pyrite-type NiS₂ (Pa3̄) / PBE0 / volume of the conventional unit cell (12 atoms): 189.4 Å³ / volume per atom: 15.78 Å³
Ir₈AgAu (P2/m) / DFT-PBEsol / cell volume V (Z = 1): 145.3 Å³
Fr2GeCl4 (I4/mmm) / MS0 / unit cell volume: 495.1 Å³ / number of formula units Z: 2 / volume per atom: 35.37 Å³
BAl₂P₂Sb (P3m1) / DFT-PBEsol / volume of the conventional unit cell: 118.6 Å³ / number of atoms in the cell: 6
MgZnSnO₄ (Imma) / DFT-PBEsol / volume of the conventional unit cell: 319.8 Å³ / number of atoms in the cell: 28
YRuIrGe2 (I-4m2) / DFT-r2SCAN / unit cell volume: 175.7 Å³ / number of formula units Z: 2
Y₂Se₃ (R3̄c) / DFT-HSE06 / cell volume V (hexagonal axes): 860.8 Å³ / number of atoms in the cell: 30
TaVAl6 (P4/mmm) / DFT-r2SCAN / volume of the unit cell: 120.5 Å³ / number of atoms in the cell: 8 / volume per atom: 15.06 Å³